| compound | symmetry | theory | remark | result |
|---|---|---|---|---|
| Ba<sub>8</sub>Ta<sub>16</sub>O<sub>31</sub> | I4/mmm | r2SCAN | - | unit cell volume (Z = 2) 1502 Å³ |
| AlSb | F-43m | LDA | - | unit cell volume (8 atoms) 230.3 Å³; volume per atom 28.79 Å³ |
| LuCuNiGe<sub>2</sub> | I-4m2 | MACE-MPA-0 (machine-learned potential) | - | volume of the conventional unit cell 161.2 Å³; number of atoms in the cell 10 |
| Cs<sub>2</sub>LiGaHF<sub>5</sub> | Cm | PET-MAD-S 1.6 (machine-learned potential) | - | volume of the conventional unit cell (20 atoms) 338.7 Å³ |
| CoPtNi<sub>2</sub> | R-3m | PBEsol | - | cell volume V (hexagonal axes, 12 atoms) 142.7 Å³; volume per atom 11.89 Å³ |
| ErFeSi | P4/nmm | PBE | - | unit cell volume 103.6 Å³; number of formula units Z 2 |
| C7H4BrNS | P2_1, No. 4 | r²SCAN+D3(BJ) | - | unit cell volume 350.0 Å³; number of atoms in the cell 28 |
| NaSr<sub>2</sub>LaSe<sub>4</sub> | P2/m | PBEsol | - | unit cell volume 228.5 Å³; number of formula units Z 1 |
| Zn<sub>4</sub>PoTe<sub>2</sub>Se | I-4 | HSE06+D3 | - | cell volume (16 atoms) 428.6 Å³ |
| CaAuCuSi2 | F222 | PBEsol | - | conventional cell volume (Z = 4) 342.6 Å³; volume per atom 17.13 Å³ |
| Rb<sub>2</sub>NbBr<sub>2</sub>I<sub>4</sub> | C2/m | r2SCAN | - | conventional cell volume (18 atoms) 707.3 Å³ |
| defect stannite HgIn<sub>2</sub>Te<sub>4</sub> | - | PBEsol | - | unit cell volume (14 atoms) 478.9 Å³ |
| BaLaZn<sub>2</sub>Sn<sub>2</sub> | P-3m1 | LDA | - | conventional cell volume (6 atoms) 161.4 Å³ |
| Li<sub>4</sub>Fe<sub>5</sub>(PO<sub>4</sub>)<sub>6</sub> | P-1 | r2SCAN | - | unit cell volume 439.9 Å³; number of formula units Z 1; volume per atom 11.28 Å³ |
| Os<sub>2</sub>Sb<sub>2</sub>TeS | P-1 | PET-MAD-S 1.6 (machine-learned potential) | - | conventional cell volume 249.1 Å³; number of formula units Z 2; volume per atom 20.76 Å³ |
| PbClBr | Pnma | r²SCAN+rVV10 | - | unit cell volume 325.5 Å³; number of atoms in the cell 12 |
| ZnSiO3 | C2/m | rigid-ion Morse (force field) | doubtful: it relaxed to a cell whose proportions differ from the given one's by over 8% | cell volume V 215.7 Å³; number of formula units Z 4 |
| InAlPAs | Cm | GFN1-xTB (tight binding) | - | unit cell volume (8 atoms) 188.7 Å³ |
| NiCu<sub>3</sub> | R-3m | PET-OMat-S (machine-learned potential) | - | unit cell volume (hexagonal axes) 137.5 Å³; number of atoms in the cell 12 |
| In3Al3P3Sb2As | Amm2 | PBE | - | unit cell volume (48 atoms) 1280 Å³; volume per atom 26.66 Å³ |
| RuCuZn<sub>6</sub> | Cmmm | r2SCAN | - | conventional cell volume (16 atoms) 214.6 Å³ |
| Co3Si5 | C2/m | r2SCAN | - | volume of the conventional unit cell (Z = 14) 1334 Å³ |
| Ba<sub>2</sub>Hg<sub>6</sub>ScCr<sub>3</sub>Os<sub>4</sub>O<sub>24</sub> | R-3 | r²SCAN+rVV10 | - | conventional cell volume (hexagonal axes, 120 atoms) 1417 Å³ |
| LaYPtCu | Amm2 | HSE06 | - | unit cell volume (Z = 2) 190.3 Å³ |